DFT results

When CuCo3NbTa [R3m, rhombohedral] ((0001) biaxial strain, ε∥ = +3%, ε⊥ = 0) is calculated with DFT-r2SCAN, the minimum optical phonon frequency ω_min at the Γ point (imaginary modes negative) is -85.86 1/cm.

When GaSnRbF6 [P1, triclinic] (using the RbSnAlF6 cell parameters) is calculated with DFT-r2SCAN (remark: doubtful), the minimum optical phonon frequency ω_min at the Γ point (imaginary modes negative) is 30.31 1/cm, the orientationally averaged electronic relative permittivity εr,∞ is 2.483 and the orientationally averaged refractive index in the long-wavelength limit is 1.576.

When AlInSc2N4 [C2/m, monoclinic] (-0.8% [100] uniaxial strain) is calculated with DFT-PBEsol, the minimum optical phonon frequency ω_min at the Γ point (imaginary modes negative) is 153.3 1/cm.

When RbIrSe2 [R3m] is calculated with PET-OMat-S (machine-learned potential), the minimum optical phonon frequency ω_min at the Γ point (imaginary modes negative) is 65.74 1/cm, the direction-averaged lattice contribution to the thermal conductivity at room temperature is 5.870 W/mK, the basal-plane (⊥ c) lattice thermal conductivity at room temperature is 8.061 W/mK, the lattice thermal conductivity κL along c at room temperature is 1.488 W/mK and the κl,avg (300 K, no isotope scattering) is 6.011 W/mK.